We ran DFT (r2SCAN) on Mn2PdZn9 (C2/m) and found that its plasma frequency is 4.56 eV, its rms Fermi velocity is 5.55 ×10⁵ m/s, its resistivity times mean free path is 14.1 ×10⁻¹⁶ Ω m², its lowest plasma frequency is 3.46 eV, its highest plasma frequency is 5.51 eV and its resistivity times mean free path along best axis is 9.96 ×10⁻¹⁶ Ω m².
When V2Pd9Ga (P4/mmm) is calculated with DFT (r2SCAN), the plasma frequency is 3.22 eV, the rms Fermi velocity is 3.12 ×10⁵ m/s, the resistivity times mean free path is 16.6 ×10⁻¹⁶ Ω m², the lowest plasma frequency is 1.69 eV, the highest plasma frequency is 3.76 eV and the resistivity times mean free path along best axis is 12.5 ×10⁻¹⁶ Ω m².
We ran DFT (r2SCAN) on LaRhZn2 (Cmcm) and found that its plasma frequency is 4.02 eV, its rms Fermi velocity is 5.08 ×10⁵ m/s, its resistivity times mean free path is 16.6 ×10⁻¹⁶ Ω m², its lowest plasma frequency is 2.79 eV, its highest plasma frequency is 4.80 eV and its resistivity times mean free path along best axis is 11.5 ×10⁻¹⁶ Ω m².
We ran DFT (r2SCAN) on Sc3PtAl3Si2 (P-62m) and found that its plasma frequency is 3.24 eV, its rms Fermi velocity is 4.07 ×10⁵ m/s, its resistivity times mean free path is 20.5 ×10⁻¹⁶ Ω m², its lowest plasma frequency is 2.78 eV, its highest plasma frequency is 3.44 eV and its resistivity times mean free path along best axis is 18.8 ×10⁻¹⁶ Ω m².
We ran DFT (r2SCAN) on Mo2NiB2 (P4/mbm) and found that its plasma frequency is 4.24 eV, its rms Fermi velocity is 4.28 ×10⁵ m/s, its resistivity times mean free path is 12.3 ×10⁻¹⁶ Ω m², its lowest plasma frequency is 3.95 eV, its highest plasma frequency is 4.37 eV and its resistivity times mean free path along best axis is 11.6 ×10⁻¹⁶ Ω m².
We ran r2SCAN+U on Sr3La2Co4FeO15 (P1) and found that its plasma frequency is 1.32 eV, its rms Fermi velocity is 3.23 ×10⁵ m/s, its resistivity times mean free path is 99.3 ×10⁻¹⁶ Ω m², its lowest plasma frequency is 1.13 eV, its highest plasma frequency is 1.49 eV and its resistivity times mean free path along best axis is 76.8 ×10⁻¹⁶ Ω m².
When Ca2NiRuSn4 (Amm2) is calculated with DFT (r2SCAN), the plasma frequency is 3.59 eV, the rms Fermi velocity is 5.44 ×10⁵ m/s, the resistivity times mean free path is 22.3 ×10⁻¹⁶ Ω m², the lowest plasma frequency is 3.05 eV, the highest plasma frequency is 4.46 eV and the resistivity times mean free path along best axis is 14.2 ×10⁻¹⁶ Ω m².
We ran DFT (r2SCAN) on CeNi4Si (Cmmm) and found that its plasma frequency is 3.66 eV, its rms Fermi velocity is 3.01 ×10⁵ m/s, its resistivity times mean free path is 11.8 ×10⁻¹⁶ Ω m², its lowest plasma frequency is 3.16 eV, its highest plasma frequency is 4.20 eV and its resistivity times mean free path along best axis is 9.41 ×10⁻¹⁶ Ω m².